Simulation summary

DFT (r2SCAN) gives RhPd$_{2}$Al$_{4}$ [Cmmm] a λ$_{dip}$ (reflectance) of 390 nm and a reflectance at the dip of 28 %. r2SCAN+U predicts that V$_{2}$MoO$_{6}$ [P4$_{2}$/mnm] has a λ$_{dip}$ (reflectance) of 610 nm and a reflectance at the dip of 13 %. DFT (r2SCAN) predicts that V$_{3}$W$_{2}$Mo [Cmmm] has a λ$_{dip}$ (reflectance) of 400 nm and a reflectance at the dip of 50 %. DFT (r2SCAN) predicts that Sc6GeTe3S2 [C2/m] has a λ$_{dip}$ (reflectance) of 450 nm and a reflectance at the dip of 31 %. DFT (r2SCAN) gives La$_{3}$Ir$_{2}$Zn$_{4}$ [C2/m] a λ$_{dip}$ (reflectance) of 560 nm and a reflectance at the dip of 48 %. DFT (r2SCAN) predicts that ScZr2Ru [Imm2] has a λ$_{dip}$ (reflectance) of 390 nm and a reflectance at the dip of 47 %. DFT (r2SCAN) predicts that Zr$_{2}$Ti$_{2}$N$_{3}$ [C2/m] has a λ$_{dip}$ (reflectance) of 650 nm and a reflectance at the dip of 51 %. r2SCAN+rVV10 gives HfTe$_{5}$ [Cmcm] a λ$_{dip}$ (reflectance) of 400 nm and a reflectance at the dip of 32 %. DFT (r2SCAN) predicts that La$_{7}$Ag [Fm-3m] has a λ$_{dip}$ (reflectance) of 610 nm and a reflectance at the dip of 72 %. r2SCAN+rVV10 gives Ba$_{2}$AgTe [Cmcm] a λ$_{dip}$ (reflectance) of 530 nm and a reflectance at the dip of 16 %. DFT (r2SCAN) gives MgAg$_{6}$Zn$_{5}$ [Immm] a λ$_{dip}$ (reflectance) of 530 nm and a reflectance at the dip of 57 %. DFT (r2SCAN) predicts that Ta2NbAlB8 [P6/mmm] has a λ$_{dip}$ (reflectance) of 460 nm and a reflectance at the dip of 48 %. DFT (r2SCAN) gives RuPd$_{4}$Al$_{5}$ [P4/mmm] a λ$_{dip}$ (reflectance) of 420 nm and a reflectance at the dip of 27 %. DFT (r2SCAN) predicts that ZrFe$_{4}$Zn [F-43m] has a λ$_{dip}$ (reflectance) of 450 nm and a reflectance at the dip of 46 %. DFT (r2SCAN) predicts that Mo$_{6}$Co$_{7}$ mu phase has a λ$_{dip}$ (reflectance) of 460 nm and a reflectance at the dip of 58 %. DFT (r2SCAN) predicts that YScZn$_{4}$ [F-43m] has a λ$_{dip}$ (reflectance) of 440 nm and a reflectance at the dip of 35 %. DFT (r2SCAN) gives AgNi2CoN [No. 123] a λ$_{dip}$ (reflectance) of 500 nm and a reflectance at the dip of 38 %. DFT (r2SCAN) gives TbPtIn [P-62m] a λ$_{dip}$ (reflectance) of 720 nm and a reflectance at the dip of 45 %. DFT (r2SCAN) predicts that Mg$_{2}$NiAs$_{2}$ [P6$_{3}$/mmc] has a λ$_{dip}$ (reflectance) of 530 nm and a reflectance at the dip of 39 %. r2SCAN+rVV10 predicts that La$_{2}$YSb$_{3}$ [Immm] has a λ$_{dip}$ (reflectance) of 660 nm and a reflectance at the dip of 37 %. DFT (r2SCAN) predicts that HgMo6S8 [R-3] has a λ$_{dip}$ (reflectance) of 540 nm and a reflectance at the dip of 41 %. DFT (r2SCAN) predicts that Mg$_{4}$Rh$_{2}$AlSi [P-6m2] has a λ$_{dip}$ (reflectance) of 620 nm and a reflectance at the dip of 51 %.